Calculated properties

Compound; Space group; Method; Remark; Result
Ta2N; No. 164; r²SCAN; -; net magnetic moment 0.00 μB per formula unit
SnTi4Si3; No. 11; r²SCAN; -; magnetic moment per formula unit 0.00 μB
Ti2BaSe4; No. 2; r²SCAN; -; total spin moment 2.00 μB/formula unit
Co2P2O7; No. 14; LAK; other calculations of this phase find no net moment; total magnetic moment 6.00 μB/formula unit
RuVSi; No. 189; GGA-PBE; another spin order may be lower; net magnetic moment 0.75 μB per formula unit
NaMnGe2O6; C2/c; r²SCAN; -; total spin moment 4.0 μB/formula unit
PdMg7; No. 11; r²SCAN; -; total magnetic moment 0.00 μB/formula unit
HgBi2Se4; No. 166; r2SCAN+rVV10; -; total magnetic moment 0.00 μB per formula unit
CoSCl8; I212121; r²SCAN; -; net moment 0.00 μB/formula unit
Sn3AuCa3; No. 44; r²SCAN; -; total spin moment 0.00 μB per formula unit
Au2S; No. 224; B3LYP; -; magnetic moment per formula unit 0.00 μB
Ni2CoSi6; No. 71; r²SCAN; -; magnetic moment per formula unit 0.00 μB